Computed values

Calculations on AgAlSeS (I212121) with r2SCAN yield an RMS atomic displacement (Ag, a axis, 298 K) of 0.191 Å, a square root of the b-axis mean-square displacement of Ag at 298 K of 0.155 Å, an rms vibrational amplitude of silver in the c direction at 298 K of 0.185 Å, an RMS atomic displacement (Al, a axis, 298 K) of 0.106 Å, a square root of the b-axis mean-square displacement of Al at 298 K of 0.107 Å and an rms vibrational amplitude of aluminum in the c direction at 298 K of 0.106 Å.